We ran optPBE-vdW on ZrTi2PdNi3P4 (space group Pm) (remark: doubtful: it includes the strain energy of another functional's geometry) and found that its energy of mixing from Zr3PdNi3P4 and Ti3PdNi3P4 in the Pm structure is 13.75 meV/atom.